DFT results

We ran r²SCAN+rVV10 on Ca4In2N (calcium indium nitride) [I41/amd, tetragonal] and found that its transport spin polarization (negative if minority spins dominate) is 0.0 %, its root-mean-square Fermi speed ⟨v_F²⟩^(1/2) is 4.59 10⁵ m/s, its minimum plasma frequency over all directions is 1.50 eV, its resistivity scaling figure of merit ρ0 × λ is 36.9 10⁻¹⁶ Ω m², its best-axis ρλ product is 27.5 10⁻¹⁶ Ω m² and its (ρλ)_max (worst axis) is 118.0 10⁻¹⁶ Ω m². When K4PbO3 (potassium lead oxide) [P21, monoclinic] is calculated with PBEsol, the heat of formation is -1.22 eV atom⁻¹.